{"compound": "Sc2NbN3", "space_group": "Pnma, orthorhombic", "method": "DFT (r2SCAN)", "unit-cell volume (Z = 4) [Å³]": 263.3}